Calculated properties

pyrite PtN2, (001)-plane biaxial strain: -1.6%
functional: WC
calculated electronic band gap: 1.77 eV

SrLaCuSe3 [Cmcm], (010) facet, outermost layer a half layer of Sr, subsurface 2 Se
functional: r2SCAN+rVV10
displacement of surface strontium atoms away from the middle of the slab: -0.61 Å